Calculated properties

| Formula | Space group | Theory | Remark | Result |
|---|---|---|---|---|
| Ga2NP | R3m, #160 | PBE | - | volume of the unit cell (hexagonal axes, 24 atoms) 386.9 Å³ |
| cubic perovskite strontium manganese trioxide | - | PBEsol | not the ground state | volume of the unit cell (5 atoms) 54.43 Å³ |
| Ta3N5 (tritantalum pentanitride) | Imm2, #44 | LDA | - | volume of the unit cell (16 atoms) 179.0 Å³ |
| Ba2Hf7O16 | R-3, #148 | r2SCAN | - | volume of the unit cell (hexagonal axes, Z = 3) 969.8 Å³ |
| Fr3Mn2Br8 | R-3m | r2SCAN+U+rVV10 | - | volume of the unit cell (hexagonal axes, Z = 3) 1492 Å³ |
| La2Ru3 | Cmce, #64 | r2SCAN | - | volume of the unit cell (Z = 4) 439.4 Å³; volume per atom 21.97 Å³ |
| ilmenite-type sodium niobium oxide | - | r2SCAN | - | volume of the unit cell (hexagonal axes) 384.1 Å³; number of atoms in the cell 30 |
| B3Rh2 | P63/mmc, #194 | SCAN+rVV10 | - | volume of the unit cell (Z = 2) 96.18 Å³; volume per atom 9.618 Å³ |
| HfNbSi4Ti2 | Pmmm, #47 | PET-OMAD-S (machine-learned potential) | - | volume of the unit cell (Z = 1) 122.4 Å³ |
| Ag4AuSe2 | Cc, #9 | r2SCAN | - | volume of the unit cell 567.6 Å³; number of formula units Z 4 |
| PdSe2 (palladium diselenide) | Pbca, #61 | rev-vdW-DF2 | - | volume of the unit cell (Z = 4) 246.8 Å³; volume per atom 20.56 Å³ |
| BiCdInSe | R3m, #160 | PBEsol | - | volume of the unit cell (hexagonal axes) 393.6 Å³; number of formula units Z 3 |
| InN (indium(III) nitride) | - | MACE-MPA-0+D3(BJ) (machine-learned potential) | - | volume of the unit cell (4 atoms) 63.24 Å³; volume per atom 15.81 Å³ |
| α-cuprous azide | - | LDA | - | volume of the unit cell 336.6 Å³; number of atoms in the cell 32; volume per atom 10.52 Å³ |
| CSi2 | Imma, #74 | LDA | - | volume of the unit cell 142.8 Å³; number of formula units Z 4 |
| K3GdP2S8 | P21 | r2SCAN+rVV10 | - | volume of the unit cell (Z = 2) 701.4 Å³; volume per atom 25.05 Å³ |